compound, symmetry, theory, result
Ca3Ag2Ge4, C2/m, r2SCAN, cell volume V 409.0 Å³; number of formula units Z 2
Au3NPd, Pm-3m, PBEsol, cell volume V 76.03 Å³; number of atoms in the cell 5
Li2PtH4, P42/mnm, r2SCAN+rVV10, cell volume V 129.5 Å³; number of atoms in the cell 14
AgCuAl2, R3m, MACE-MPA-0 (machine-learned potential), cell volume V (hexagonal axes) 186.6 Å³; number of atoms in the cell 12
AlNb2, P6_3/mmc, HSE06, cell volume V 102.1 Å³; number of atoms in the cell 6
NiAgIn, F-43m, TM, cell volume V (Z = 4) 214.7 Å³
BiLu5Se4, Immm, PBEsol, cell volume V (20 atoms) 457.8 Å³
Cs2CeBr6, Fm-3m, r2SCAN, cell volume V 1404 Å³; number of atoms in the cell 36